Calculated properties

Crystal	Symmetry	System	Method	Remark	Result
CaFe2Si2	#139	-	r2SCAN meta-GGA	-	lowest optical phonon frequency at Γ (imaginary shown as negative) 165.1 cm^-1
Sr4Zn	#221	cell parameters taken from Sr4Ag	r2SCAN meta-GGA	-	lowest optical phonon frequency at Γ (imaginary shown as negative) 38.33 cm^-1; electron-phonon coupling strength λ 0.447; electron mean free path (EMFP) at 300 K 4.505 nm
Li2AgAuSb4	P1	-	PET-MAD-S 1.6 (machine-learned potential)	-	lowest optical phonon frequency at Γ (imaginary shown as negative) 26.47 cm^-1
YScIn2N4	P4mm	+1% biaxial strain in the (001) plane	r2SCAN meta-GGA	doubtful: two programs disagree under PBEsol	lowest optical phonon frequency at Γ (imaginary shown as negative) 79.09 cm^-1
KYS2	R-3m	+2% biaxial strain in the (11-20) plane	r2SCAN meta-GGA	-	lowest optical phonon frequency at Γ (imaginary shown as negative) 94.34 cm^-1; average high-frequency dielectric constant 4.357; direction-averaged n(0) 2.087
IrGe	#194	-	PET-OMAD-S (machine-learned potential)	-	lowest optical phonon frequency at Γ (imaginary shown as negative) 88.81 cm^-1
GaAl2Sb3	#156	at 6 GPa	r2SCAN meta-GGA	-	lowest optical phonon frequency at Γ (imaginary shown as negative) 36.46 cm^-1; directionally averaged lattice thermal conductivity κL at 300 K 35.60 W/(m·K); phonon thermal conductivity κph in the plane normal to c at 300 K 36.43 W/(m·K); κL,c(300 K) 33.94 W/(m·K); directionally averaged lattice thermal conductivity at 300 K without isotope scattering 36.55 W/(m·K)
In4AlP4As	#44	(010) plane strained biaxially by +1.5%	HSE06 hybrid DFT	-	lowest optical phonon frequency at Γ (imaginary shown as negative) 54.16 cm^-1
Ca3S2Se	#164	(10-10) plane strained biaxially by -3.6%	r2SCAN meta-GGA	-	lowest optical phonon frequency at Γ (imaginary shown as negative) 119.7 cm^-1; directionally averaged lattice thermal conductivity κL at 300 K 13.46 W/(m·K); phonon thermal conductivity κph in the plane normal to c at 300 K 14.07 W/(m·K); κL,c(300 K) 12.25 W/(m·K); directionally averaged lattice thermal conductivity at 300 K without isotope scattering 14.32 W/(m·K)
Ca3GaAsO3	#194	-	DFT (PBEsol)	-	lowest optical phonon frequency at Γ (imaginary shown as negative) -214.7 cm^-1
Cu2SnSiO6	#25	cell parameters taken from Cu2SnGeO6	rVV10	-	lowest optical phonon frequency at Γ (imaginary shown as negative) 29.81 cm^-1
WSSe	#160	(0001) plane strained biaxially by +1%	r2SCAN+D3(BJ)	-	lowest optical phonon frequency at Γ (imaginary shown as negative) 204.0 cm^-1
Sn4STe3	R-3m	-1% uniaxial strain along [11-20]	r2SCAN meta-GGA	-	lowest optical phonon frequency at Γ (imaginary shown as negative) -69.00 cm^-1
LiCu3TiS4	#215	-	rev-vdW-DF2	-	lowest optical phonon frequency at Γ (imaginary shown as negative) 101.2 cm^-1
BaS	#194	-	r2SCAN meta-GGA	-	lowest optical phonon frequency at Γ (imaginary shown as negative) 77.57 cm^-1; directionally averaged lattice thermal conductivity κL at 300 K 4.768 W/(m·K); phonon thermal conductivity κph in the plane normal to c at 300 K 4.576 W/(m·K); κL,c(300 K) 5.152 W/(m·K); directionally averaged lattice thermal conductivity at 300 K without isotope scattering 4.791 W/(m·K)
MoP2	#12	+3% biaxial strain parallel to (001), zero out-of-plane strain	DFT (PBEsol)	-	lowest optical phonon frequency at Γ (imaginary shown as negative) 171.1 cm^-1
Ag3P	#59	-	MACE-MPA-0 (machine-learned potential)	-	lowest optical phonon frequency at Γ (imaginary shown as negative) -30.71 cm^-1
SnMoS4	Cm	+3% biaxial strain in the (100) plane	rVV10	-	lowest optical phonon frequency at Γ (imaginary shown as negative) 57.34 cm^-1
TlScF6	#148	+3.6% strain along [0001], no Poisson relaxation	DFT (PBEsol)	-	lowest optical phonon frequency at Γ (imaginary shown as negative) 69.73 cm^-1; average high-frequency dielectric constant 2.502; direction-averaged n(0) 1.582; linear birefringence (e-ray index minus o-ray index) 0.037
AcScTeO6	#149	-1% axial strain in the [0001] direction	r2SCAN meta-GGA	-	lowest optical phonon frequency at Γ (imaginary shown as negative) 89.88 cm^-1
NiCu2	#139	-0.8% axial strain in the [110] direction	PET-OMAD-S (machine-learned potential)	-	lowest optical phonon frequency at Γ (imaginary shown as negative) 153.3 cm^-1
Ga3PAsBi	#44	-	PET-OMAD-S (machine-learned potential)	-	lowest optical phonon frequency at Γ (imaginary shown as negative) 46.05 cm^-1; directionally averaged lattice thermal conductivity κL at 300 K 7.537 W/(m·K); directionally averaged lattice thermal conductivity at 300 K without isotope scattering 7.597 W/(m·K)
WTi3	#65	-	PET-MAD-S 1.6 (machine-learned potential)	-	lowest optical phonon frequency at Γ (imaginary shown as negative) -97.33 cm^-1
NbGa3	#139	-0.8% axial strain in the [001] direction	HSEsol	-	lowest optical phonon frequency at Γ (imaginary shown as negative) 102.2 cm^-1